formula, symmetry, theory, result
CaIr4Ge2, P42/mnm, DFT-r2SCAN, average Bader charge of Ca 1.43 e; average Bader charge of Ir -0.52 e; average Bader charge of Ge 0.33 e
CrVF5, C2/c, r²SCAN+U, average Bader charge of Cr 1.67 e; average Bader charge of V 2.13 e; average Bader charge of F -0.76 e
C16H11NO2, P-1, r²SCAN+rVV10, average Bader charge of C 0.15 e; average Bader charge of H 0.13 e; average Bader charge of O -1.24 e; average Bader charge of N -1.34 e
Zr2Ti3Al, P-62c, DFT-r2SCAN, average Bader charge of Zr 0.52 e; average Bader charge of Ti 0.06 e; average Bader charge of Al -1.21 e
Sc5Cu2Te, I4/mcm, DFT-r2SCAN, average Bader charge of Sc 1.32 e; average Bader charge of Cu -2.21 e; average Bader charge of Te -1.90 e
VCo4Ni2, P1, DFT-r2SCAN, average Bader charge of V 1.09 e; average Bader charge of Co -0.11 e; average Bader charge of Ni -0.33 e
C4H20MnN4O18V6, P-1, r²SCAN+U+rVV10, average Bader charge of N -1.16 e; average Bader charge of H 0.34 e; average Bader charge of Mn 1.68 e; average Bader charge of V 2.27 e; average Bader charge of C 0.30 e; average Bader charge of O -1.03 e
Ra2OsO6, Fm-3m, DFT-r2SCAN, average Bader charge of Ra 1.71 e; average Bader charge of Os 2.92 e; average Bader charge of O -1.06 e